r²SCAN predicts that NbNi6Zn5 in P2/m has a conventional cell volume (12 atoms) of 144.8 Å³.
PBE+D3(BJ) predicts that SnTa<sub>4</sub>Se<sub>10</sub> in R3m, no. 160 has a unit cell volume (hexagonal axes, 45 atoms) of 985.7 Å³ and a volume per atom of 21.91 Å³.
r²SCAN+rVV10 predicts that Bi<sub>2</sub>Au<sub>3</sub>Na<sub>2</sub>Cs in R-3m, no. 166 has a unit cell volume (hexagonal axes, 24 atoms) of 699.4 Å³.
mBEEF gives Al<sub>3</sub>WHf<sub>2</sub> in R-3m, no. 166 a unit cell volume (hexagonal axes) of 306.9 Å³ and a number of atoms in the cell of 18.
PET-OMat-S (machine-learned potential) gives Zn<sub>3</sub>Mn in Pm-3m, no. 221 (remark: not the ground state) a cell volume V of 51.74 Å³, a number of atoms in the cell of 4 and a volume per atom of 12.93 Å³.
PET-OMat-S (machine-learned potential) gives Bi<sub>4</sub>Pt<sub>4</sub>ScY<sub>3</sub> in P-43m, no. 215 a conventional cell volume of 300.2 Å³, a number of formula units Z of 1 and a volume per atom of 25.02 Å³.
PBEsol predicts that Cd<sub>2</sub>PAt in I-42d, no. 122 has a unit cell volume (16 atoms) of 514.0 Å³.
PBEsol gives Rh<sub>7</sub>V in P-6m2, no. 187 a cell volume V (8 atoms) of 107.1 Å³.
r²SCAN gives Mg<sub>3</sub>Cu<sub>8</sub>GdSbSi<sub>4</sub>Te<sub>3</sub>Se<sub>12</sub> in Pm, no. 6 a unit-cell volume of 747.2 Å³ and a number of formula units Z of 1.
PBEsol predicts that Ag<sub>2</sub>Na<sub>2</sub>SeTe in P4mm, no. 99 has a volume of the unit cell of 138.0 Å³ and a number of formula units Z of 1.
r²SCAN predicts that Ra2YIrO6 in Fm-3m has a unit cell volume of 601.6 Å³ and a number of formula units Z of 4.
B3LYP predicts that fcc Au has a unit-cell volume (4 atoms) of 75.60 Å³ and a volume per atom of 18.90 Å³.
LDA gives ordered Ga<sub>0.25</sub>Al<sub>0.75</sub>N in P3m1, no. 156 a unit cell volume of 83.86 Å³, a number of atoms in the cell of 8 and a volume per atom of 10.48 Å³.
revPBE+D3 predicts that Sn<sub>2</sub>K<sub>2</sub>S<sub>5</sub> in C2/c, no. 15 has a cell volume (Z = 4) of 929.9 Å³.
r²SCAN+U gives MnLi<sub>12</sub>O<sub>7</sub> in C2, no. 5 a unit-cell volume (40 atoms) of 346.8 Å³.
PBEsol gives Na<sub>4</sub>Cs<sub>4</sub>Po<sub>3</sub>Te in I4mm, no. 107 a cell volume (24 atoms) of 984.4 Å³.